Simulation summary

At the r2SCAN+rVV10 level, 2H-CdI2 (P-3m1) shows a barrier to sliding of 1.16 meV/Å² and a barrier to sliding, at the harder gap if there are two of 1.16 meV/Å².

According to r2SCAN+D4, chalcostibite CuSbS$_2$ (Pnma) has a barrier to sliding of 25.78 meV/Å².

At the r2SCAN+U+rVV10 level, Mn$_2$GeI$_6$ (P-31m) shows a barrier to sliding of 1.12 meV/Å² and a barrier to sliding, at the harder gap if there are two of 1.12 meV/Å².

According to r2SCAN+rVV10, CrSBr (Pmmn) has a barrier to sliding of 5.06 meV/Å² and a barrier to sliding, at the harder gap if there are two of 5.06 meV/Å².

According to r2SCAN+rVV10, V$_2$P$_4$S$_{13}$ (P-1) has a barrier to sliding of 2.69 meV/Å².

According to r2SCAN+D4, niobium sulfide (Nb$_3$S$_2$) (I4/mmm) has a barrier to sliding of 8.18 meV/Å² and a barrier to sliding, at the harder gap if there are two of 8.18 meV/Å².

According to r2SCAN+D4, AlGePo (R-3m) has a barrier to sliding of 1.17 meV/Å² and a barrier to sliding, at the harder gap if there are two of 1.17 meV/Å².

At the rev-vdW-DF2 level, Bi2S3 (P63mc) shows a barrier to sliding of 1.95 meV/Å² and a barrier to sliding, at the harder gap if there are two of 1.95 meV/Å².

According to r2SCAN+D4, bismuth sulfide (BiS$_2$) (C2/m) has a barrier to sliding of 3.80 meV/Å² and a barrier to sliding, at the harder gap if there are two of 3.80 meV/Å².

According to r2SCAN+rVV10, TaNi2TeSe (Pnma) has a barrier to sliding of 1.64 meV/Å² and a barrier to sliding, at the harder gap if there are two of 1.64 meV/Å².

At the optB86b-vdW level, palladium sulfide (Pd$_2$S$_3$) (Pmmn) shows a barrier to sliding of 4.06 meV/Å².

At the r2SCAN+rVV10 level, GaAsO$_3$ (P-1) shows a barrier to sliding of 6.96 meV/Å² and a barrier to sliding, at the harder gap if there are two of 6.96 meV/Å².